Simulation summary

## CoTlCsCl6 (No. 5)
r²SCAN+U+rVV10 shifted to the HSE06 gap results
RI at 589 nm (along c): 1.79
n (E ∥ a, λ = 589 nm): 1.83
refractive index at 589 nm for light polarized along b: 1.84